Simulation summary

LDA gives a (001)-oriented rock-salt titanium monocarbide surface [No. 225] (film thickness 12.9 Å) a theoretical E_g of 0.00 eV. r²SCAN gives TaCo3B2 [No. 191] a net spin moment of 0.00 μB per atom. r²SCAN predicts that YPdGa [No. 62] has a density ρ of 7.49 g cm⁻³, a cohesive energy per atom of 4.63 eV atom⁻¹ and a DOS at E_F of 0.56 per eV per atom. SCAN gives Heusler ZrNi2Al (same cell size and shape as ZrNi2Ga) a net spin moment of 0.00 μB per atom. r²SCAN predicts that calcium carbonate [No. 2] has a density ρ of 2.77 g cm⁻³, a formation energy ΔE_cp relative to the most competing phases of 7 meV/atom and a cohesive energy per atom of 6.07 eV atom⁻¹. Measurements on CaCO3 (R-3c) find a cohesive energy of 2849.3 kJ/mol (298 K, enthalpy of atomisation at 298.15 K). Measurements on CaCO3 (phase not stated) find a density of 2700 kg/m³ (biological mineral). r²SCAN+U gives (H3O)V4O10 [No. 7] a maximum atomic magnetic moment μ_max of 0.66 μB, a saturation magnetic polarisation J_s of 0.00 T and an energy of the lowest non-ferromagnetic order relative to the ferromagnetic state of -10 meV per magnetic atom. HSE06@PBE predicts that YAl3N4 [C2/m] has a theoretical E_g of 3.13 eV. LDA gives a nanosheet of SnPtS4 [No. 10] (1L) a cleavage energy of 0.23 J/m2.